First-principles data

Cd₂PbO₄ (#12); DFT-r2SCAN; unit cell volume: 200.0 Å³; number of formula units Z: 2
LaCo₉Ge₄ (#140); DFT-PBE; unit cell volume: 742.0 Å³; number of formula units Z: 4
Ga₅Al₂As₄Sb₃ (#160); DFT-r2SCAN; unit cell volume (hexagonal axes, Z = 3): 1068 Å³; volume per atom: 25.44 Å³
In₃AlGa₂Sb₆ (#157); AM05; unit cell volume (12 atoms): 383.1 Å³
TaNb3C4 (P-6m2); DFT-PBE; unit cell volume: 105.6 Å³; number of atoms in the cell: 8
GaAl4Sb5 (R3m); DFT-r2SCAN; unit cell volume (hexagonal axes, 30 atoms): 880.4 Å³
MgCr₂O₄ (#36); CHGNet 0.3.0 (machine-learned potential); unit cell volume: 277.1 Å³; number of atoms in the cell: 28
corundum-type V₂O₃; DFT-PBEsol (remark: doubtful); unit cell volume (hexagonal axes, Z = 6): 280.2 Å³
Ti₄CoPd (#123); MACE-MPA-0 (machine-learned potential) (remark: doubtful: it relaxed to a cell whose proportions differ from the given one's by over 8%); unit cell volume (Z = 1): 91.47 Å³
Mo3B2 (P4/mbm); DFT-PBE; unit cell volume: 114.8 Å³; number of formula units Z: 2; volume per atom: 11.48 Å³
RuNbO4 (I-4m2); DFT-PBEsol; unit cell volume: 140.9 Å³; number of atoms in the cell: 12
CsNaAg₂Te₂ (#140); DFT-r2SCAN; unit cell volume: 850.1 Å³; number of formula units Z: 4
strontianite (SrCO₃); DFT (LDA); unit cell volume (20 atoms): 241.8 Å³; volume per atom: 12.09 Å³
W₁₅Mo₁₆Pd (#216); DFT-r2SCAN; unit cell volume (128 atoms): 2015 Å³
GeSi₅ (#156); DFT (LDA); unit cell volume: 119.8 Å³; number of atoms in the cell: 6
WC-type MoN (P-6m2); DFT-PBEsol; unit cell volume: 19.83 Å³; number of atoms in the cell: 2
RuNi₃Si₄ (#6); r2SCAN+rVV10; unit cell volume (Z = 1): 97.87 Å³; volume per atom: 12.23 Å³
MgLi₂SiTe₄ (#121); DFT-r2SCAN; unit cell volume: 486.0 Å³; number of formula units Z: 2
MgFe₂O₄ (#14); r2SCAN+U; unit cell volume (Z = 2): 138.2 Å³
tiemannite (HgSe); DFT-r2SCAN; unit cell volume: 237.5 Å³; number of atoms in the cell: 8
TiO₂ (#12); DFT-r2SCAN; unit cell volume: 494.6 Å³; number of atoms in the cell: 36
Mn₂RuAl₅ (#44); PET-OMat-S (machine-learned potential); unit cell volume (Z = 4): 433.1 Å³; volume per atom: 13.53 Å³
AgCu₇F₁₂ (#204); DFT-r2SCAN; unit cell volume: 462.4 Å³; number of formula units Z: 2
TiTaWVC₂ (#6); DFT-PBE; unit cell volume: 151.4 Å³; number of formula units Z: 2; volume per atom: 12.62 Å³
TaCuZn₂ (#123); DFT-PBEsol; unit cell volume (Z = 1): 55.76 Å³
hexagonal LaCl₃ (#176); DFT-r2SCAN; unit cell volume: 216.0 Å³; number of formula units Z: 2
TaV₈Mo (#12); DFT-HSE06; unit cell volume (20 atoms): 276.0 Å³
In₂GaAl₃Sb₃As₃ (#8); DFT-r2SCAN; unit cell volume (Z = 2): 666.1 Å³
Ti₃RuZn₄ (#123); DFT-HSE06; unit cell volume (8 atoms): 121.4 Å³
wurtz-stannite AgCd₂GaS₄; DFT-PBEsol; unit cell volume: 365.5 Å³; number of atoms in the cell: 16
ScCl2 (P-3m1); DFT-PBEsol; unit cell volume: 69.24 Å³; number of formula units Z: 1
Y₇Ni₂TeSe (#44); DFT-PBEsol; unit cell volume (Z = 2): 538.7 Å³; volume per atom: 24.49 Å³